- Rb₂CaGeI₆ (No. 225): HSE06 calculated Eg^dir 3.38 eV, calculated Eg (with SOC) 3.19 eV, calculated direct band gap with SOC 3.19 eV
- Na₂Pt₃Ga intermetallic (No. 166): r2SCAN magnitude of the Ga quadrupole coupling constant 43.5 MHz, highest nuclear quadrupole resonance frequency of gallium 21.7 MHz
- yttrium sulfide Y₅S₆ (No. 12): PET-OMat-S (machine-learned potential) lowest zone-centre optic mode frequency (negative when imaginary) 110.2 cm^-1
- BiSc6Se5 (C2/m): r2SCAN number of electrons in occupied 6s states per Bi atom 1.6, mean energy of the filled bismuth 6s states measured from the Fermi level -11.76 eV, number of electrons in occupied 6p states per Bi atom 4.0, mean energy of the filled bismuth 6p states measured from the Fermi level -2.92 eV, number of electrons in occupied 3d states per Sc atom 1.9, mean energy of the filled scandium 3d states measured from the Fermi level -3.10 eV
- RbCoO2 (I-42d): r²SCAN+U shifted to the HSE06 gap direct-transition absorption onset at α = 1 × 10⁴ cm⁻¹ 2.81 eV, calculated absorption onset relative to the band gap 0.01 eV, direct-transition absorption onset at α = 10 × 10⁴ cm⁻¹ 3.08 eV, 589 nm absorption coefficient due to k-conserving transitions 0.00 per μm, ideal solar conversion efficiency of a 0.5 micron thick PV cell without phonon-assisted absorption 6.0 %
- film of gold on cadmium telluride (110): r²SCAN with HSE06 band edges (remark: this method failed a lab check: a barrier's change between two contacts on one III–V crystal; this method failed a lab check: a barrier's change between two nitrides or other such compounds on Si or Ge) n-type Schottky barrier 0.293 eV, p-type Schottky barrier 0.950 eV; vs experimental value: Au on CdTe: Schottky barrier for electrons = 0.71 eV (300 K), Schottky barrier for holes = 0.6 eV (single crystal, (100) face, as-deposited electroless contact, HNO3-HBr-tartaric acid etch and washing, photoemission current spectra)
- Sn₂P₂Se₆ (No. 7): r²SCAN+rVV10 and r²SCAN largest thickness-shear coupling k² 7.1 %, maximum e31,f 0.57 C/m², energy-harvesting figure of merit FOM_max 1.0 GPa
- Y₄Sb₃Te (No. 47): r²SCAN+rVV10 Y-4d N(EF) per eV per Y atom 0.40, Sb-5s N(EF) per eV per Sb atom 0.002, Sb-5p N(EF) per eV per Sb atom 0.071, Te-5s N(EF) per eV per Te atom 0.002, Te-5p N(EF) per eV per Te atom 0.053